First-principles data

rhombohedral intermetallic Co₅Cu₂ (R-3m) by MEAM (force field) -> unit cell volume (hexagonal axes) 238.2 Å³, number of formula units Z 3
RuSe2 (P42/mnm) by PBE -> unit-cell volume 123.7 Å³, number of atoms in the cell 6, volume per atom 20.62 Å³
hexagonal intermetallic LuCuSn (P6₃mc) by PBEsol -> unit cell volume (6 atoms) 119.0 Å³, volume per atom 19.83 Å³
PdRh3Ni4As2P2 (Amm2) by PBEsol -> unit cell volume (Z = 2) 299.3 Å³, volume per atom 12.47 Å³
triclinic CuCdCl₄·4H₂O (P-1) by r2SCAN+rVV10 -> unit-cell volume (Z = 1) 220.7 Å³
orthorhombic Lu₂S₂Te (Immm) by PET-OMat-S (machine-learned potential) -> unit cell volume 284.4 Å³, number of atoms in the cell 10
rhombohedral Ca₂AsI (R3m) by PBEsol -> volume of the conventional unit cell (hexagonal axes, Z = 3) 364.9 Å³
half-Heusler ZrNiGe (F-43m) by r2SCAN -> volume of the conventional unit cell (Z = 4) 200.9 Å³, volume per atom 16.74 Å³
Ta2RuCu (I4/mmm) by BLYP -> unit cell volume (8 atoms) 128.0 Å³, volume per atom 16.00 Å³
Mg4Te3S (Amm2) by HSE06 -> cell volume V 509.2 Å³, number of formula units Z 2
rock-salt YbS by r2SCAN+D3 -> cell volume 168.0 Å³, number of formula units Z 4, volume per atom 21.00 Å³
cubic molybdenum germanide (MoGe) (P2₁3) by r2SCAN -> volume of the conventional unit cell (8 atoms) 122.8 Å³, volume per atom 15.35 Å³